Computed values

1. AuSbS2 in R3m: DFT-r2SCAN volume of the conventional unit cell (hexagonal axes) 298.7 Å³, number of formula units Z 3, volume per atom 24.89 Å³
2. Pd3PtSi8 in C2/m: DFT-HSE06 volume of the conventional unit cell (Z = 2) 376.1 Å³
3. LiMg2Al2B10 in P6/mmm: DFT-r2SCAN volume of the conventional unit cell (Z = 1) 134.2 Å³
4. BaAl4O7 in Pnma: DFT-r2SCAN volume of the conventional unit cell 648.5 Å³, number of formula units Z 4
5. ZnAu2(SO4)4 in Fdd2: DFT-r2SCAN volume of the conventional unit cell (184 atoms) 2517 Å³
6. Mn4RuAl5 in Pmmm: DFT-r2SCAN volume of the conventional unit cell (Z = 1) 136.6 Å³
7. La2Y4Au4ZnAgIn6 in Imm2: DFT-r2SCAN volume of the conventional unit cell (36 atoms) 852.0 Å³
8. Mg3Ir2Ag in P4/mmm: AM05 volume of the conventional unit cell (Z = 1) 93.21 Å³
9. MgSiAsP in I2_12_12_1: DFT-r2SCAN volume of the conventional unit cell 353.3 Å³, number of formula units Z 4, volume per atom 22.08 Å³
10. Mg3TiRh4 in R-3m: DFT (LDA) volume of the conventional unit cell (hexagonal axes) 338.0 Å³, number of atoms in the cell 24, volume per atom 14.09 Å³
11. Cs2PoTeO6 in Fm-3m: r2SCAN+rVV10 volume of the conventional unit cell (Z = 4) 610.8 Å³
12. SnSi3 in R3m: DFT (LDA) volume of the conventional unit cell (hexagonal axes) 271.1 Å³, number of formula units Z 3
13. SrScSi4 in Pbam: DFT-r2SCAN volume of the conventional unit cell 485.5 Å³, number of formula units Z 4
14. Au2InBi in P4/mmm: DFT-PBEsol volume of the conventional unit cell (4 atoms) 95.17 Å³
15. tetragonal calcium titanium trioxide: MACE-MPA-0 (machine-learned potential) volume of the conventional unit cell (Z = 4) 230.4 Å³, volume per atom 11.52 Å³
16. WNbS3Se in P3m1: GFN1-xTB (tight binding) volume of the conventional unit cell 102.7 Å³, number of formula units Z 1, volume per atom 17.11 Å³
17. Cs2Pt2NiSe4 in Fmmm: DFT-r2SCAN volume of the conventional unit cell 1052 Å³, number of atoms in the cell 36, volume per atom 29.22 Å³
18. YCoC in P42/mmc: HSE12s (remark: doubtful) volume of the conventional unit cell 96.38 Å³, number of formula units Z 2
19. Nb2TiAlC2 in P63mc: DFT-PBEsol volume of the conventional unit cell 156.3 Å³, number of atoms in the cell 12
20. TlGaAs2 in P4/mmm: DFT-PBEsol volume of the conventional unit cell (4 atoms) 85.88 Å³, volume per atom 21.47 Å³
21. Fe5Co4Pd in P4/m: DFT-r2SCAN volume of the conventional unit cell (Z = 1) 119.5 Å³
22. In4PSb3 in P3m1: PET-OMat-S (machine-learned potential) volume of the conventional unit cell 271.8 Å³, number of atoms in the cell 8
23. RhTiS3 in P1: r2SCAN+rVV10 volume of the conventional unit cell (20 atoms) 337.0 Å³
24. B2 FeCo in Pm-3m: DFT-r2SCAN volume of the conventional unit cell (2 atoms) 22.99 Å³